First-principles data

Q: What does DFT-r2SCAN give for Ag9In4 with zinc occupying 14 out of 36 silver sites and tin occupying 3 out of 16 indium sites (remark: it fails the test of stability)?
A: The ΔV/V on formation from the elements is -2.24 %, the heat of formation is 0.0238 eV/atom and the ΔE vs. competing phases is 0.064 eV/atom.

Task: estimate the DFT-r2SCAN result for orthorhombic GaYCaGe (Amm2, #38).
Answer: energy above hull (E_hull) 42 meV atom⁻¹, cohesive energy (E_coh) 4.00 eV/atom, DOS at the Fermi level 0.51 per eV per atom, γ_bare 4.80 mJ/(mol K²) and ρ 4.68 g/cm3

Q: What does r²SCAN+rVV10 give for tetragonal Au3CuBa2Sb4 (P-4m2, #115)?
A: The energy above hull (E_hull) is 28 meV atom⁻¹, the cohesive energy (E_coh) is 3.75 eV/atom, the DOS at the Fermi level is 0.33 per eV per atom, the γ_bare is 7.8 mJ/(mol K²), the ρ is 9.14 g/cm3 and the spin-orbit-corrected formation energy per atom is -0.629 eV/atom.

Task: estimate the first-order quasi-harmonic phonons in HSE06 (with r²SCAN's k-mesh correction) result for RhBO3 (R-3c).
Answer: HSE06 direction-averaged linear CTE at 300 K 3.9 ppm/°C, HSE06 mean CLTE, 300 K to 1000 K 5.4 ppm/°C, HSE06-calculated mean Grüneisen constant at 300 K 0.96, isochoric temperature derivative of pressure at 300 K from the HSE06 hybrid functional 2.59 MPa/K, B_Reuss at 300 K from HSE06 220.3 GPa and HSE06 isobaric heat capacity at 300 K 72.5 J/(mol K)

Task: estimate the DFT-r2SCAN result for orthorhombic GaLaCa (Cmcm, #63).
Answer: energy above hull (E_hull) 64 meV atom⁻¹, cohesive energy (E_coh) 3.40 eV/atom, DOS at the Fermi level 0.52 per eV per atom, γ_bare 3.69 mJ/(mol K²) and ρ 4.17 g/cm3

Task: estimate the DFT-r2SCAN result for tetragonal SnScY2C (P4/mmm, #123).
Answer: energy above hull (E_hull) 19 meV atom⁻¹, cohesive energy (E_coh) 5.43 eV/atom, DOS at the Fermi level 0.47 per eV per atom, γ_bare 5.50 mJ/(mol K²), ρ 5.39 g/cm3 and spin-orbit-corrected formation energy per atom -0.801 eV/atom

Task: estimate the DFT-r2SCAN result for tetragonal Sn3NiY (I4mm, #107).
Answer: energy above hull (E_hull) 162 meV atom⁻¹, cohesive energy (E_coh) 4.03 eV/atom, DOS at the Fermi level 0.39 per eV per atom, γ_bare 4.65 mJ/(mol K²), ρ 7.17 g/cm3 and spin-orbit-corrected formation energy per atom -0.318 eV/atom

Q: What does DFT-r2SCAN give for alpha-Sm2S3 (Pnma)?
A: The heat capacity at constant volume (50 K) is 32.0 J/(mol K), the heat capacity at constant volume (100 K) is 73.0 J/(mol K), the heat capacity at constant volume (200 K) is 106.5 J/(mol K), the heat capacity at constant volume (298 K) is 116.0 J/(mol K), the heat capacity at constant volume (600 K) is 122.5 J/(mol K) and the heat capacity at constant volume (1000 K) is 124.0 J/(mol K).

Task: estimate the DFT-r2SCAN result for cubic AlRu2Si (Fm-3m, #225).
Answer: energy above hull (E_hull) 9 meV atom⁻¹, cohesive energy (E_coh) 5.97 eV/atom, DOS at the Fermi level 0.40 per eV per atom, γ_bare 3.80 mJ/(mol K²) and ρ 8.45 g/cm3

Task: estimate the DFT-r2SCAN result for trigonal RhLiTeO6 (P-31c, #163).
Answer: energy above hull (E_hull) 99 meV atom⁻¹, cohesive energy (E_coh) 4.01 eV/atom, DOS at the Fermi level 0.14 per eV per atom, γ_bare 3.06 mJ/(mol K²), ρ 5.35 g/cm3 and spin-orbit-corrected formation energy per atom -1.075 eV/atom

Q: What does DFT-r2SCAN give for SrIrGe (P63/mmc)?
A: The energy above hull (E_hull) is 48 meV atom⁻¹, the cohesive energy (E_coh) is 4.90 eV/atom, the DOS at the Fermi level is 0.57 per eV per atom, the γ_bare is 4.05 mJ/(mol K²), the ρ is 8.25 g/cm3 and the spin-orbit-corrected formation energy per atom is -0.612 eV/atom.

Q: What does r²SCAN+rVV10 give for rhombohedral CH3NH3F (R3m, #160)?
A: The heat capacity at constant volume (50 K) is 21.6 J/(mol K), the heat capacity at constant volume (100 K) is 45.0 J/(mol K), the heat capacity at constant volume (200 K) is 66.6 J/(mol K), the heat capacity at constant volume (298 K) is 80.1 J/(mol K), the heat capacity at constant volume (600 K) is 121.5 J/(mol K) and the heat capacity at constant volume (1000 K) is 160.2 J/(mol K).